{"formula": "Ra2P2O7", "sg": "Pnma", "xc": "r2SCAN", "conventional cell volume (44 atoms) [Å³]": 776.2}
{"formula": "PbSnZn2Se4", "sg": "R3m", "xc": "PBEsol", "volume of the unit cell (hexagonal axes, Z = 3) [Å³]": 540.7}
{"formula": "Ta3B4As", "sg": "P-6m2, hexagonal", "xc": "r2SCAN", "unit cell volume (8 atoms) [Å³]": 88.00, "volume per atom [Å³]": 11.00}
{"formula": "RhAgS2", "sg": "R-3m, rhombohedral", "xc": "r2SCAN", "cell volume (hexagonal axes) [Å³]": 231.5, "number of atoms in the cell": 12, "volume per atom [Å³]": 19.29}
{"formula": "HfSnPb2O6", "sg": "P4/mmm, tetragonal", "xc": "PBEsol", "conventional cell volume [Å³]": 137.2, "number of formula units Z": 1, "volume per atom [Å³]": 13.72}
{"formula": "W4VFeSe12", "sg": "Pm, monoclinic", "xc": "r2SCAN", "unit cell volume (Z = 1) [Å³]": 387.7}
{"formula": "GeSiO4", "sg": "Fmmm, orthorhombic", "xc": "r2SCAN", "cell volume [Å³]": 926.0, "number of formula units Z": 8}
{"formula": "MnFeO5As", "sg": "C2/c, monoclinic", "xc": "PBE+U", "volume of the unit cell [Å³]": 409.3, "number of formula units Z": 4}
{"formula": "CdCa2As2", "sg": "Cmc21, orthorhombic", "xc": "r2SCAN", "unit cell volume [Å³]": 509.6, "number of formula units Z": 4}
{"formula": "Y2CN2O2", "sg": "P63/mmc, hexagonal", "xc": "HSE06", "volume of the unit cell (Z = 2) [Å³]": 193.8, "volume per atom [Å³]": 13.84}
{"formula": "In2Ir", "sg": "Fm-3m, cubic", "xc": "r2SCAN", "unit cell volume [Å³]": 256.4, "number of atoms in the cell": 12, "volume per atom [Å³]": 21.36}
{"formula": "VRuYO6", "sg": "P-1, triclinic", "xc": "r2SCAN", "cell volume V [Å³]": 822.2, "number of atoms in the cell": 72}
{"formula": "InKSe2", "sg": "C2/c, monoclinic", "xc": "LAK", "cell volume (Z = 16) [Å³]": 2095}
{"formula": "InGe2NbO8", "sg": "I-4m2", "xc": "PBEsol", "volume of the unit cell (Z = 2) [Å³]": 274.0}
{"formula": "Pd2KH", "sg": "Fd-3m, cubic", "xc": "LDA", "cell volume [Å³]": 513.1, "number of formula units Z": 8}
{"formula": "RuNb", "sg": "P4/mmm, tetragonal", "xc": "optPBE-vdW", "unit cell volume [Å³]": 32.13, "number of formula units Z": 1}
{"formula": "ZnMgAsBr", "sg": "R3m, rhombohedral", "xc": "LDA", "conventional cell volume (hexagonal axes) [Å³]": 317.9, "number of formula units Z": 3, "volume per atom [Å³]": 26.49}
{"formula": "Li2CaO4", "sg": "Pnnm, orthorhombic", "xc": "r2SCAN", "conventional cell volume [Å³]": 156.4, "number of atoms in the cell": 14}
{"formula": "MgPt3Ga3", "sg": "R3m", "xc": "r2SCAN", "cell volume V (hexagonal axes, Z = 3) [Å³]": 337.3, "volume per atom [Å³]": 16.06}
{"formula": "SnPbAg2S2Se2", "sg": "C2, monoclinic", "xc": "PBEsol", "unit cell volume (Z = 2) [Å³]": 395.6}
{"formula": "MoNi3", "sg": "Pmmm", "xc": "GAM", "volume of the conventional unit cell [Å³]": 48.19, "number of atoms in the cell": 4}
{"formula": "α-B2O3", "sg": "P3121, trigonal", "xc": "r2SCAN", "volume of the conventional unit cell [Å³]": 137.2, "number of formula units Z": 3}
{"formula": "CdMg2SeS2", "sg": "Cmc21, orthorhombic", "xc": "HSEsol", "unit-cell volume [Å³]": 578.9, "number of atoms in the cell": 24}
{"formula": "KAlBi", "sg": "Immm", "xc": "r2SCAN", "cell volume (Z = 4) [Å³]": 443.0}